First-principles data

r2SCAN run on Na3InF6 (space group P21/c) finished: unit-cell volume (20 atoms) = 265.6 Å³, volume per atom = 13.28 Å³